First-principles data

We ran r2SCAN+rVV10 on Cd2MoZn4 [No. 139] and found that its unit cell volume is 245.1 Å³ and its number of formula units Z is 2. We ran SevenNet-l3i5 (machine-learned potential) on Ag2Al2GeO6 [No. 12] and found that its unit cell volume is 258.1 Å³, its number of formula units Z is 2 and its volume per atom is 11.73 Å³. When AgBeCuGeTe4 [No. 82] is calculated with r²SCAN, the conventional cell volume is 436.3 Å³ and the number of atoms in the cell is 16. When Ba4CdO5 [No. 87] is calculated with SCAN+rVV10, the unit cell volume (20 atoms) is 384.9 Å³. We ran rev-vdW-DF2 on F6InPd [No. 12] and found that its cell volume V (16 atoms) is 224.4 Å³. We ran r2SCAN+U on CoGdMnO6Sr [No. 1] and found that its cell volume V is 111.9 Å³ and its number of atoms in the cell is 10. When L12 FeNi3 is calculated with MACE-MPA-0 (machine-learned potential), the volume of the conventional unit cell (4 atoms) is 44.64 Å³. We ran OFR2 on Ba3CaSe4 [No. 221] and found that its unit cell volume is 264.6 Å³ and its number of formula units Z is 1. We ran r²SCAN on AlC2Mo2Nb [No. 194] and found that its unit-cell volume (Z = 2) is 151.9 Å³. When NiTa [No. 62] is calculated with r²SCAN, the unit cell volume is 114.7 Å³ and the number of formula units Z is 4. When Cs2F2Hg [No. 129] is calculated with r²SCAN, the unit cell volume (Z = 2) is 285.8 Å³ and the volume per atom is 28.58 Å³. We ran HSE06 on NbTe [No. 194] and found that its cell volume (4 atoms) is 84.17 Å³. We ran HSE06 on Al2As2GaIn3P4 [No. 8] and found that its conventional cell volume is 568.9 Å³ and its number of atoms in the cell is 24. We ran PBEsol on PY [No. 225] and found that its cell volume (8 atoms) is 175.9 Å³. When CNTiV [No. 160] is calculated with GFN1-xTB (tight binding), the volume of the unit cell (hexagonal axes) is 104.9 Å³ and the number of formula units Z is 3. We ran r²SCAN on post-spinel CaO4V2 and found that its cell volume V is 294.0 Å³ and its number of atoms in the cell is 28.